r2SCAN+rVV10 predicts that hexagonal BaPtSb [P-6m2] has a shear modulus μ of 25 GPa and an E-modulus of 68 GPa.
DFT (r2SCAN) gives triclinic RuSi₄P₄ (101) [P1] (P-terminated, with P and Si beneath) an E_vac − E_F of 4.95 eV.